Calculated properties

compound	theory	remark	result
amorphous 69.5In2O3·20.3ZnO·10.2WO3	r2SCAN+rVV10	a learned potential made the glass	harmonic c_V at 500 K 0.418 J/g·K; harmonic c_V at 600 K 0.429 J/g·K
amorphous 49.4SiO2·20.5B2O3·30.1CaO	r2SCAN+rVV10	a learned potential made the glass	harmonic c_V at 500 K 0.998 J/g·K; harmonic c_V at 600 K 1.06 J/g·K
a-In14Ge11Te75	r2SCAN+rVV10	a learned potential made the glass	harmonic c_V at 100 K 0.172 J/g·K; harmonic c_V at 150 K 0.190 J/g·K; harmonic c_V at 200 K 0.197 J/g·K; harmonic c_V at 250 K 0.201 J/g·K; harmonic c_V at room temperature 0.203 J/g·K; harmonic c_V at 400 K 0.205 J/g·K
amorphous 62.1HfO2·19.3Y2O3·18.6Al2O3	r2SCAN+rVV10	a learned potential made the glass	harmonic c_V at 100 K 0.144 J/g·K; harmonic c_V at 150 K 0.219 J/g·K; harmonic c_V at 200 K 0.280 J/g·K; harmonic c_V at 250 K 0.326 J/g·K; harmonic c_V at room temperature 0.360 J/g·K; harmonic c_V at 400 K 0.404 J/g·K
non-crystalline SiAlMgBOxNy (Si:Al:Mg:B = 61:15:13:11, O:N = 39:61)	r2SCAN+rVV10	a learned potential made the glass	harmonic c_V at 100 K 0.211 J/g·K; harmonic c_V at 150 K 0.374 J/g·K; harmonic c_V at 200 K 0.519 J/g·K; harmonic c_V at 250 K 0.643 J/g·K; harmonic c_V at room temperature 0.747 J/g·K; harmonic c_V at 400 K 0.902 J/g·K
a-Ga23Sb7Te70	r2SCAN+rVV10	a learned potential made the glass	harmonic c_V at 100 K 0.175 J/g·K; harmonic c_V at 150 K 0.196 J/g·K; harmonic c_V at 200 K 0.205 J/g·K; harmonic c_V at 250 K 0.210 J/g·K; harmonic c_V at room temperature 0.213 J/g·K; harmonic c_V at 400 K 0.215 J/g·K
Fe66Si20B14 amorphous alloy	r²SCAN	a learned potential made the glass	harmonic c_V at 100 K 0.241 J/g·K; harmonic c_V at 150 K 0.350 J/g·K; harmonic c_V at 200 K 0.417 J/g·K; harmonic c_V at 250 K 0.459 J/g·K; harmonic c_V at room temperature 0.486 J/g·K; harmonic c_V at 400 K 0.517 J/g·K
a-Ge7As25Sb6Te62	r2SCAN+rVV10	a learned potential made the glass	harmonic c_V at 500 K 0.224 J/g·K; harmonic c_V at 600 K 0.224 J/g·K
Fe69Co18Y13 amorphous alloy	r²SCAN	a learned potential made the glass	harmonic c_V at 500 K 0.400 J/g·K; harmonic c_V at 600 K 0.403 J/g·K
amorphous Al57Zn37Si6 oxide	r2SCAN+rVV10	a learned potential made the glass	harmonic c_V at 100 K 0.238 J/g·K; harmonic c_V at 150 K 0.371 J/g·K; harmonic c_V at 200 K 0.483 J/g·K; harmonic c_V at 250 K 0.572 J/g·K; harmonic c_V at room temperature 0.642 J/g·K; harmonic c_V at 400 K 0.737 J/g·K
amorphous Zr67W28Si5	r²SCAN	a learned potential made the glass	harmonic c_V at 500 K 0.215 J/g·K; harmonic c_V at 600 K 0.216 J/g·K
a-Al0.54Y0.46O1.245N0.17	r2SCAN+rVV10	a learned potential made the glass	harmonic c_V at 100 K 0.204 J/g·K; harmonic c_V at 150 K 0.324 J/g·K; harmonic c_V at 200 K 0.421 J/g·K; harmonic c_V at 250 K 0.497 J/g·K; harmonic c_V at room temperature 0.554 J/g·K; harmonic c_V at 400 K 0.630 J/g·K